Calculated properties

Crystal & Symmetry & Method & Remark & Total spin moment [μB/formula unit] \\
\hline
CrAg$_2$F$_6$ & C2 & r2SCAN+U & the magnetic order is undecided & 2.00 \\
GeTeS & P2$_1$/c & r2SCAN+rVV10 & - & 0.00 \\
RhCuTe$_4$ & P2/m & r2SCAN0 & - & 0.00 \\
terbium manganese germanide (TbMn$_2$Ge$_2$) & No. 139 & r²SCAN & 4f moments left out & 0.00 \\
SmTlS$_2$ & R-3m & r2SCAN+rVV10 & 4f moments left out & 0.00 \\
CuBiRbBr$_6$ & P1 & r2SCAN+U+rVV10 & - & 0.00 \\
CuNpS$_2$ & P2$_1$/c & LDA+SOC & - & 3.48 \\
ZnMnPbF$_6$ & P312 & TPSSh & another spin order may be lower & 5.00 \\